With Hartree-Fock, we obtain for Cd2SPo (I-42d) a computed band gap of 6.14 eV. Calculations on RbFeSeS (Immm) with HSE06 yield a computed band gap of 2.26 eV.